crystal & symmetry & functional & result \\
\hline
RbCu2SnF8 & #2 & HSE & calculated minimum direct band gap 0.49 eV \\
cubic BaSnO3(110) with an orthorhombic Sr3SiO(100) overlayer & - & r2SCAN+rVV10 with HSE06 band edges & barrier height for holes going from Sr3SiO to BaSnO3 3.30 eV; barrier height for electrons going from BaSnO3 to Sr3SiO 1.40 eV \\